Within hybrid DFT (HSE06), a random mixed crystal of (Bi$_{0.9}$Sb$_{0.1}$)$_2$Te$_3$ in R$\bar{3}$m is found to have a calculated gap bowing of 0.33 eV. Within hybrid DFT (HSE06), a random mixed crystal of CdGe$_{0.625}$Si$_{0.375}$As$_2$ in I$\bar{4}$2d is found to have a calculated gap bowing of 0.13 eV.